Q: What does PBE+U give for NiTeO3 [Pnma]?
A: The volume of the conventional unit cell (20 atoms) is 239.2 Å³.